DFT results

monoclinic Pd₃CoNa₄O₈ (space group C2/m)
functional: r2SCAN+U
electron DOS mass m$_{de}$: 0.64 m0
effective density of states in the conduction band at room temperature: 1.3e+19 cm⁻³
E(next same-spin CB) − E(lowest CB): 0.75 eV
energy offset to the CBM of the other spin channel: 0.59 eV
effective mass of holes: 2.6 m0
hole density-of-states effective mass: 2.4 m0

IrFe$_{3}$Hf$_{4}$ (space group Pmmm, orthorhombic)
functional: r2SCAN meta-GGA
mean atomic volume: 16.1 Å³/atom

ZrV3O9 (space group P21)
functional: r2SCAN+U
remark: the magnetic order is undecided
largest atomic magnetic moment: 0.72 μB
magnetisation μ$_{0M}$: 0.067 T
E(lowest non-FM order) − E(FM): 0.0 meV per magnetic atom

V$_{4}$SrO$_{9}$ (space group P4/n, tetragonal)
functional: r2SCAN+U
pressure derivative of the band gap: -9.2 meV/GPa
calculated hydrostatic deformation potential of the gap (dE_g/dlnV): 0.33 eV
calculated direct band gap deformation potential ∂E$_{g}$,dir/∂ln V: 0.33 eV
logarithmic derivative of the magnetic moment with respect to volume: 0.11
bulk modulus: 35.8 GPa